Q: What does r²SCAN give for CaCoCrWSe6 in P1, No. 1?
A: The density is 6.06 g/cm³, the energy above competing phases is 110 meV/atom, the cohesive energy is 4.18 eV/atom and the states at Fermi level is 0.17 per eV per atom.